DFT-r2SCAN gives cubic Hf1 N4 Sc3 (Pm-3m) a shear modulus of 184 GPa and a Young's modulus of 438 GPa. DFT-HSE06 gives Pt(001)/GaN(0001) interface with Si on the Ga site (1.42 x 10^14 cm^-2) (remark: a nearly equal site gives another shift; the cell has a built-in field; a lone dopant may differ; an idealized interface; the same calculation in r2SCAN failed its lab check on Si and Ge) an electron barrier of 1.25 eV and a hole barrier of 1.95 eV. DFT-r2SCAN predicts that orthorhombic Ba3 C1 Cl4 O3 (Pnma) has an electron Frohlich coupling of 5.68 and a mean longitudinal polar phonon of 28 meV. r2SCAN+rVV10 with HSE06 band edges predicts that an antimony dopant on a tin site in monoclinic Ca1 Cd1 Se4 Sn2 (P2/m) (1g site at (0.5, 0, 0.5), under growth conditions most favorable to the defect) has a formation energy with Fermi level in mid gap of 0.23 eV. DFT-r2SCAN gives monoclinic Ge3 O8 Ti1 (P2/m) a calculated widest gap near the Fermi level of 1.864 eV and a calculated gap between filled and empty levels of 1.864 eV. r2SCAN+rVV10 and r2SCAN gives triclinic Ag2 Ba1 S3 Se1 Sn1 (P1) a strongest Raman line of 335 cm-1, a strongest Raman line percent of area of 30, a strongest Raman line efficiency of 3100 ×10⁻⁹ per cm per sr, a total Raman efficiency of 10000 ×10⁻⁹ per cm per sr and a mean electronic permittivity of 6.39. DFT-r2SCAN gives tetragonal CmAsO₄ (I4₁/a) a mean electron mass of 0.52 electron masses. HSE06+SOC gives cubic Se4 Y2 Zn1 (Fd-3m) a undoped Seebeck coefficient with scattering by density of states (600 K) of -754 μV/K and a undoped Seebeck coefficient with scattering by density of states (900 K) of -516 μV/K. r2SCAN with HSE06 band edges predicts that a silicon vacancy defect in monoclinic ordered Ge₀.₄₃₇₅Si₀.₅₆₂₅ (Pm) (1a site (0.13, 0, 0.12), most favorable growth conditions for the defect) has a formation energy with Fermi level in mid gap of 3.04 eV. DFT-r2SCAN gives monoclinic Br1 Mg1 Sb1 Te2 (C2/m) an energy of formation of -0.76 eV per atom. DFT-PBEsol predicts that a neutral titanium vacancy defect (site 1 of 2) in tetragonal Cr1 Pt12 Ti3 (P4/mmm) (32-atom supercell, referenced to the pure elements) has a defect formation energy of 3.82 eV. DFT-r2SCAN gives monoclinic La2 Pt1 Rh1 (P2₁/m) a shear modulus of 20.9 GPa, a Young's modulus of 57.8 GPa, a Poisson ratio of 0.39, a density of 9.76 g/cm³, a hydrostatic bulk modulus of 82.9 GPa and a universal anisotropy index of 0.87. HSE06+BSE predicts that tetragonal Ga2 Nb1 O8 P1 (P-4) has a binding energy of the lowest direct exciton of 2.388 eV, an energy of the lowest bright exciton of 4.617 eV and a refractive index at 589 nm with excitons of 1.637. DFT-r2SCAN predicts that tetragonal Au5 Ca1 Sc4 (P4/mmm) has a shear modulus of 38 GPa and a Young's modulus of 101 GPa. DFT-r2SCAN predicts that tetragonal C1 N1 Zr4 (I4₁md) has a field gradient Vzz (C) of 0.62 ×10²¹ V/m², a field gradient's asymmetry (C) of 0.06, a field gradient Vzz (N) of -0.43 ×10²¹ V/m², a field gradient's asymmetry (N) of 0.29, a quadrupole coupling size (N) of 0.214 MHz and a highest NQR line (N) of 0.176 MHz. DFT-r2SCAN gives tetragonal Ge1 Hf1 Rh4 Zn2 (P4/mmm) an interband ε2 (3 eV) of 17 and an interband ε2 (5 eV) of 11.